Calculated properties

1. monoclinic Mo<sub>2</sub>S<sub>8</sub>SnTi (P2/m, monoclinic): rVV10 unit cell volume (Z = 1) 244.6 Å³
2. tetragonal GeSi<sub>7</sub>VW<sub>3</sub> (P4mm, tetragonal): r²SCAN unit cell volume 161.0 Å³, number of atoms in the cell 12
3. tetragonal Ir<sub>2</sub>NiO<sub>6</sub> (P4<sub>2</sub>/mnm, tetragonal): r²SCAN volume of the conventional unit cell (18 atoms) 184.3 Å³
4. orthorhombic Ge<sub>2</sub>NbO<sub>6</sub>Zr (Amm2, orthorhombic): MACE-MPA-0 (machine-learned potential) unit cell volume 290.5 Å³, number of formula units Z 2, volume per atom 14.53 Å³
5. layered hexagonal AlN (P63/mmc): GGA-PBE unit cell volume (Z = 2) 39.78 Å³
6. tetragonal AgMg<sub>3</sub>Sn<sub>4</sub>Sr<sub>2</sub> (P-4m2, tetragonal): r²SCAN volume of the unit cell 273.1 Å³, number of atoms in the cell 10
7. monoclinic Ga<sub>2</sub>N<sub>4</sub>ScY (P2/m, monoclinic): PET-OMat-S (machine-learned potential) conventional cell volume (8 atoms) 91.68 Å³
8. rhombohedral Mo<sub>2</sub>Nb<sub>2</sub>Ni<sub>6</sub>O<sub>17</sub> (R32, rhombohedral): r2SCAN+U+rVV10 cell volume V (hexagonal axes) 946.1 Å³, number of formula units Z 3, volume per atom 11.68 Å³